## As2 B3 In1 Sb2 in Amm2, No. 38
HSE results
unit-cell volume: 307.2 Å³
number of formula units Z: 2
volume per atom: 19.20 Å³

## In3 Sb1 Te2 in P-3m1, No. 164
r²SCAN+rVV10 results
conventional cell volume: 173.8 Å³
number of atoms in the cell: 6

## Al2 Cu1 K1 Se4 in I-4, No. 82
GGA-PBEsol results
conventional cell volume (Z = 2): 394.5 Å³
volume per atom: 24.65 Å³

## Na1 Nb1 O2 in P6<sub>3</sub>/mmc, No. 194
r²SCANh results
unit cell volume (Z = 2): 86.40 Å³

## TaSbSe5 in I4mm
r²SCAN results
volume of the conventional unit cell (Z = 2): 664.9 Å³

## Ga2 Ge1 Mg1 O6 in P-1, No. 2
r²SCAN results
cell volume V: 213.2 Å³
number of formula units Z: 2
volume per atom: 10.66 Å³

## BaLu2Te4 in Pnma
r²SCAN results
volume of the conventional unit cell (28 atoms): 967.4 Å³

## Al2 Ga3 N3 Sb2 in Cm, No. 8
GGA-PBEsol results
cell volume V: 345.0 Å³
number of formula units Z: 2